{"compound": "tetragonal LaMnSb2", "space_group": "P4/nmm", "method": "r2SCAN+rVV10", "logarithmic volume derivative of the magnetic moment": 0.24, "inverse volume compressibility [GPa]": 65.7}
{"compound": "CoRh4", "space_group": "R-3m", "method": "DFT (r2SCAN)", "logarithmic volume derivative of the magnetic moment": 1.44, "inverse volume compressibility [GPa]": 257}
{"compound": "tetragonal V3Mn2Fe", "space_group": "P4/mmm", "method": "DFT (r2SCAN)", "logarithmic volume derivative of the magnetic moment": 1.64, "inverse volume compressibility [GPa]": 97.9}
{"compound": "orthorhombic MoIr2Al8", "space_group": "Immm", "method": "DFT (r2SCAN)", "logarithmic volume derivative of the magnetic moment": 0.69, "inverse volume compressibility [GPa]": 159}